Computed values

r2SCAN gives monoclinic GaZnCuSe3 (Cm, monoclinic) a cell volume V of 265.8 Å³ and a number of formula units Z of 2.